Calculated properties

## KBeMnS3 (space group Cmcm, no. 63)
r2SCAN results
total spin moment: 0.00 μB per formula unit

## Pb2PdBr6 (space group P21/c, no. 14)
r2SCAN+rVV10 results
magnetic moment: 0.00 μB/formula unit